Simulation summary

Task: estimate the r2SCAN result for Cs2GeMgO4 in No. 7.
Answer: conduction-band effective mass at 3° from the a axis 0.39 m_e and m_e* perpendicular to that axis 0.38 m_e

Task: estimate the r2SCAN result for cesium strontium fluoride in No. 167.
Answer: m_e* in the ab plane 0.48 m_e and electron effective mass along the c axis 0.46 m_e

Task: estimate the r2SCAN+rVV10 result for trigonal cesium antimony chloride in No. 164.
Answer: m_e* in the ab plane 0.98 m_e and electron effective mass along the c axis 0.63 m_e

Q: What does r2SCAN give for AlO6Ta2 in No. 136?
A: The m_e* in the ab plane is 3.0 m_e and the electron effective mass along the c axis is 4.5 m_e.

Q: What does r2SCAN give for Ag2Nb2O21P6 in No. 176?
A: The m_e* in the ab plane is 2.1 m_e and the electron effective mass along the c axis is 3.4 m_e.

Task: estimate the r2SCAN result for LaO6RuSrZn in No. 7.
Answer: electron effective mass at 8° from c* 9.6 m_e, conduction-band effective mass at 8° from the a axis 22 m_e and effective electron mass in the b direction 23 m_e

Task: estimate the r2SCAN result for BaCaGe in No. 129.
Answer: m_e* in the ab plane 0.13 m_e and electron effective mass along the c axis 1.5 m_e

Task: estimate the r2SCAN+rVV10 result for GeLaTe3 in No. 14.
Answer: electron effective mass at 9° from the normal to the bc plane 0.36 m_e, effective electron mass in the b direction 0.78 m_e and electron effective mass m_e* at 9° from c 2.2 m_e

Q: What does r2SCAN+rVV10 give for BeSb2 in C2/c?
A: The electron effective mass along an axis tilted 10 degrees from [101] is 0.27 m_e, the electron effective mass along an axis tilted 5 degrees from [10−1] is 0.42 m_e and the effective electron mass in the b direction is 0.45 m_e.

Q: What does r2SCAN+rVV10 give for S7Sb2Zr2 in No. 44?
A: The electron effective mass along [100] is 0.45 m_e, the effective electron mass in the b direction is 2.3 m_e and the electron effective mass along the c axis is 7.8 m_e.

Task: estimate the r2SCAN result for La2O5Sn in No. 62.
Answer: effective electron mass in the b direction 0.39 m_e, electron effective mass along the c axis 0.53 m_e and electron effective mass along [100] 0.62 m_e

Q: What does r2SCAN+rVV10 give for C17H14O3 in No. 36?
A: The electron effective mass along [100] is 3.2 m_e, the electron effective mass along the c axis is 6.0 m_e and the effective electron mass in the b direction is 6.7 m_e.

Q: What does r2SCAN give for Ag2Al2S6Sn in No. 12?
A: The effective electron mass in the b direction is 0.41 m_e, the electron effective mass along an axis tilted 20 degrees from [10−1] is 0.50 m_e and the electron effective mass along an axis tilted 10 degrees from [101] is 0.89 m_e.

Task: estimate the r2SCAN+rVV10 result for MoSe10V4 in No. 160.
Answer: m_e* in the ab plane 0.86 m_e

Q: What does r2SCAN+rVV10 give for C2H7NO3S in No. 14?
A: The [10−1]-direction electron mass is 0.82 m_e, the electron effective mass along an axis tilted 19 degrees from [101] is 1.4 m_e and the effective electron mass in the b direction is 1.7 m_e.

Task: estimate the r2SCAN result for Nb2PdRuSn2 in No. 122.
Answer: m_e* in the ab plane 0.60 m_e and electron effective mass along the c axis 1.0 m_e

Q: What does r2SCAN+rVV10 give for CeCs3S6U2 in No. 12?
A: The effective electron mass in the b direction is 0.39 m_e, the electron effective mass along [100] is 0.43 m_e and the out-of-plane (⊥ ab) electron effective mass m* is 0.63 m_e.

Task: estimate the r2SCAN+rVV10 result for K2PbPuBr8 in P2/m.
Answer: electron effective mass along [100] 17 m_e

Task: estimate the r2SCAN result for CuF6Li2Pd in No. 1.
Answer: electron effective mass along the c axis 3.2 m_e and electron effective mass along [100] 14 m_e

Task: estimate the r2SCAN+U result for Ba3Mn2NbO9 in No. 12.
Answer: effective electron mass in the b direction 0.59 m_e, electron effective mass along an axis tilted 21 degrees from [101] 0.98 m_e and [10−1]-direction electron mass 11 m_e

Task: estimate the r2SCAN result for dibarium trisilicate in No. 14.
Answer: electron effective mass m_e* at 17° from c 0.44 m_e, electron effective mass at 17° from the normal to the bc plane 0.49 m_e and effective electron mass in the b direction 0.53 m_e

Q: What does r2SCAN+rVV10 give for Cd2AsCl in Pmma?
A: The effective electron mass in the b direction is 0.12 m_e, the electron effective mass along [100] is 0.20 m_e and the electron effective mass along the c axis is 0.24 m_e.

Q: What does r2SCAN+rVV10 give for AgI2Tl in No. 140?
A: The m_e* in the ab plane is 0.57 m_e and the electron effective mass along the c axis is 0.32 m_e.

Q: What does r2SCAN give for Na2O6TiW in No. 99?
A: The m_e* in the ab plane is 0.34 m_e and the electron effective mass along the c axis is 36 m_e.

Q: What does r2SCAN+rVV10 give for C8H7CuIN3 in No. 2?
A: The electron effective mass m_e* at 14° from c is 6.4 m_e, the electron effective mass along an axis tilted 20 degrees from [111] is 10 m_e and the electron effective mass along an axis tilted 15 degrees from [1−1−1] is 15 m_e.

Q: What does r2SCAN give for GaN3OSr4 in No. 61?
A: The effective electron mass in the b direction is 0.31 m_e, the electron effective mass along the c axis is 0.32 m_e and the electron effective mass along [100] is 0.32 m_e.

Task: estimate the r2SCAN+rVV10 result for CsS8Y5 in No. 12.
Answer: effective electron mass in the b direction 0.31 m_e, electron effective mass at 29° from c* 1.6 m_e and electron effective mass along an axis tilted 7 degrees from [10−1] 2.6 m_e

Q: What does r2SCAN+rVV10 give for C13H14BrN3O2 in No. 2?
A: The electron effective mass along an axis tilted 7 degrees from [10−1] is 3.2 m_e and the electron effective mass along an axis tilted 27 degrees from [101] is 5.8 m_e.

Task: estimate the r2SCAN result for F4SnZn in No. 1.
Answer: electron effective mass along an axis tilted 4 degrees from [1−1−1] 0.74 m_e, electron effective mass along an axis tilted 17 degrees from [101] 1.1 m_e and electron effective mass along an axis tilted 20 degrees from [110] 1.7 m_e

Q: What does r2SCAN give for H2HoO4Tb in No. 6?
A: The effective electron mass in the b direction is 0.40 m_e, the electron effective mass at 2° from the normal to the bc plane is 0.49 m_e and the electron effective mass m_e* at 2° from c is 0.56 m_e.

Task: estimate the r2SCAN+U result for CoHfO8Sr4 in No. 65.
Answer: effective electron mass in the b direction 31 m_e and electron effective mass along the c axis 48 m_e

Q: What does r2SCAN+rVV10 give for Rb2S4TbY in No. 10?
A: The electron effective mass at 3° from c* is 0.69 m_e and the m_e* perpendicular to that axis is 0.51 m_e.